DFT results

MACE-MPA-0 (machine-learned potential) gives intermetallic Zr3PtCu2Al3 (P-62m) a volume of the unit cell of 155.4 Å³, a number of atoms in the cell of 9 and a volume per atom of 17.27 Å³.
DFT-PBEsol predicts that the titanium manganese germanide Ti5Mn3Ge4 (C2/m) has a volume of the conventional unit cell of 344.9 Å³, a number of atoms in the cell of 24 and a volume per atom of 14.37 Å³.
DFT (r2SCAN) gives Ga5Al3Sb5As3 (Pm) a volume of the unit cell (16 atoms) of 433.0 Å³.
PET-OMat-S (machine-learned potential) gives the silver germanide Ag3Ge (P63/mmc) a conventional cell volume of 143.6 Å³ and a number of formula units Z of 2.
DFT-PBEsol predicts that PrAuSn (P63mc) has a unit cell volume of 144.5 Å³, a number of formula units Z of 2 and a volume per atom of 24.08 Å³.
DFT-PBEsol predicts that Sn2NbVO8F2 (Cm) has a conventional cell volume of 450.4 Å³, a number of atoms in the cell of 28 and a volume per atom of 16.09 Å³.
DFT-PBEsol predicts that the barium lutetium copper sulfide BaLuCuS3 (Cmcm) has a volume of the conventional unit cell of 516.0 Å³, a number of formula units Z of 4 and a volume per atom of 21.50 Å³.
PET-MAD-S 1.6 (machine-learned potential) predicts that intermetallic Cu3Bi (Fm-3m) has a cell volume (Z = 4) of 254.4 Å³.
DFT-PBE gives ordered Zn0.25Cd0.75S (P-43m) a unit cell volume (8 atoms) of 194.6 Å³ and a volume per atom of 24.33 Å³.
r²SCAN+rVV10 gives Cs3HSe (Pmmn) a cell volume V (Z = 2) of 370.2 Å³ and a volume per atom of 37.02 Å³.
DFT-PBEsol gives Ta2CN (P4/mmm) a volume of the unit cell of 42.92 Å³, a number of atoms in the cell of 4 and a volume per atom of 10.73 Å³.
DFT-PBEsol gives Cu6AgAuZn4 (I4/mmm) a conventional cell volume (Z = 2) of 309.5 Å³ and a volume per atom of 12.90 Å³.
r²SCAN+rVV10 gives ZnGaAsTe (P-3m1) a unit cell volume (8 atoms) of 205.7 Å³.
DFT-PBEsol predicts that intermetallic Ag5Ga3 (C2/m) has a volume of the conventional unit cell of 262.9 Å³ and a number of atoms in the cell of 16.
r²SCAN+rVV10 gives Si(OH)2F2 (Pbca) a conventional cell volume of 209.2 Å³ and a number of atoms in the cell of 28.
DFT (r2SCAN) gives PdAg (C2/m) a cell volume V of 128.0 Å³ and a number of atoms in the cell of 8.
DFT (r2SCAN) predicts that the sodium palladium iodide Na2PdI6 (Fm-3m) has a unit cell volume of 1359 Å³ and a number of atoms in the cell of 36.
MACE-MPA-0 (machine-learned potential) predicts that the lanthanum lutetium aluminum oxide LaLuAl2O6 (Imm2) has a volume of the unit cell (20 atoms) of 213.6 Å³.
DFT (r2SCAN) gives Ba7PbBi2O2 (I4/mmm) a volume of the conventional unit cell (Z = 2) of 857.3 Å³.
DFT (r2SCAN) predicts that the lutetium cobalt germanide LuCo2Ge2 (I4/mmm) has a unit cell volume of 150.2 Å³ and a number of atoms in the cell of 10.
DFT (r2SCAN) predicts that intermetallic Fe2Pd5Pt (Pbam) has a unit cell volume (16 atoms) of 231.0 Å³ and a volume per atom of 14.44 Å³.
DFT (r2SCAN) gives the scandium aluminum oxide ScAlO3 (R3m) a volume of the unit cell (hexagonal axes) of 150.7 Å³, a number of atoms in the cell of 15 and a volume per atom of 10.04 Å³.
DFT-PBEsol gives SrPbZrTiO6 (P4mm) a unit-cell volume of 131.8 Å³ and a number of atoms in the cell of 10.
DFT (r2SCAN) gives In2B5P3As4 (R3m) a cell volume (hexagonal axes) of 686.6 Å³, a number of formula units Z of 3 and a volume per atom of 16.35 Å³.